Computed values

When Na$_{2}$C$_{3}$O$_{2}$ (C2/c, #15) is calculated with r²SCAN, the hole mass (at 3° from the normal to the bc plane) is 16 m_e, the hole mass (at 3° from c) is 21 m_e and the hole mass (along b) is 24 m_e.